DFT results

Task: estimate the PET-MAD-S 1.6 (machine-learned potential) result for WMoSi4 (space group P4/mmm).
Answer: cell volume (6 atoms) 79.83 Å³ and volume per atom 13.30 Å³

Task: estimate the PBEsol result for Ag₂Sc₂CdInAl₂ (space group Cmmm).
Answer: unit cell volume (16 atoms) 299.9 Å³

Q: What does r²SCAN give for Mg₅Si₃ (space group I4/mcm)?
A: The volume of the unit cell (32 atoms) is 618.2 Å³.

Q: What does PBE+D4 give for In2Te3 (space group R-3m)?
A: The unit cell volume (hexagonal axes, Z = 3) is 453.9 Å³.

Q: What does HSE06 give for TiSnO₄ (space group Cmmm)?
A: The unit cell volume is 133.9 Å³, the number of formula units Z is 2 and the volume per atom is 11.16 Å³.

Task: estimate the PET-MAD-S 1.6 (machine-learned potential) result for Y₄AlCl₅ (space group C2/m).
Answer: unit cell volume 549.1 Å³ and number of atoms in the cell 20

Q: What does r2SCAN+rVV10 give for V₂SiSe₅ (space group C2/m)?
A: The cell volume V (128 atoms) is 2843 Å³.

Task: estimate the r²SCAN result for PdGa2 (space group Fm-3m).
Answer: unit cell volume (12 atoms) 207.5 Å³

Q: What does SG4 give for Ca3Nb2O8 (space group R-3m)?
A: The unit-cell volume (hexagonal axes) is 557.7 Å³ and the number of formula units Z is 3.

Task: estimate the PBE result for PtCu₂Al₃ (space group P4/mmm).
Answer: unit cell volume (6 atoms) 83.91 Å³

Task: estimate the r²SCAN result for Hf2NbFe5B2 (space group P4/mbm).
Answer: unit-cell volume (20 atoms) 235.6 Å³

Q: What does r2SCAN+rVV10 give for Sr₁₄Nb₆O₂₉ (space group P1)?
A: The volume of the conventional unit cell is 754.6 Å³ and the number of atoms in the cell is 49.

Q: What does PET-OMAD-S (machine-learned potential) give for TaNbSb2 (space group Cm)?
A: The conventional cell volume is 331.7 Å³, the number of formula units Z is 4 and the volume per atom is 20.73 Å³.

Task: estimate the MS2 result for GaAlP₂ (space group P3m1).
Answer: unit cell volume 82.51 Å³ and number of formula units Z 1

Q: What does HISS+SOC give for Li₂LuBiTe₄ (space group P2/m)?
A: The volume of the unit cell is 229.8 Å³ and the number of atoms in the cell is 8.

Task: estimate the r²SCAN result for InTaF₆ (space group P1).
Answer: unit-cell volume 130.6 Å³ and number of atoms in the cell 8

Q: What does PET-OMat-S (machine-learned potential) give for PdMnO₂ (space group R3̄m)?
A: The unit-cell volume (hexagonal axes) is 147.6 Å³, the number of atoms in the cell is 12 and the volume per atom is 12.30 Å³.

Task: estimate the r²SCAN result for Mg₂RhHg₂ (space group I4/mmm).
Answer: cell volume (Z = 2) 188.2 Å³

Task: estimate the r2SCAN+U result for WO₃ (space group P2₁/c).
Answer: unit cell volume (Z = 4) 212.2 Å³

Task: estimate the r2SCAN+D3(BJ) result for Zr₄ZnInC₂ (space group P6̄m2).
Answer: conventional cell volume (8 atoms) 139.8 Å³

Q: What does r2SCAN+U give for cupromolybdite (Cu₃Mo₂O₉)?
A: The unit-cell volume (56 atoms) is 776.7 Å³ and the volume per atom is 13.87 Å³.

Task: estimate the PBEsol result for LaPd₂ (space group P6/mmm).
Answer: unit-cell volume 65.45 Å³ and number of formula units Z 1

Task: estimate the PBE result for Ga₄PAs₃ (space group Amm2).
Answer: unit cell volume 372.4 Å³ and number of formula units Z 2

Task: estimate the r²SCAN result for hexagonal Ti₃Sn.
Answer: volume of the unit cell 142.8 Å³, number of atoms in the cell 8 and volume per atom 17.86 Å³